Within r²SCAN, monoclinic Sr10Nb5O14N5 in C2/m is found to have a magnetisation of 0.023 T and a spin polarisation at Fermi level of -7 %.
cubic Sc6Sn2N in Fm-3m was studied in r²SCAN, where its magnetisation equals 0.29 T and its spin polarisation at Fermi level equals 58 %.
Within r²SCAN+rVV10, NaPu2Br6 in R3 is found to have a magnetisation of 0.41 T.
Within r²SCAN, Ni2PdSe4 in Fd-3m is found to have a magnetisation of 0.038 T and a spin polarisation at Fermi level of 33 %.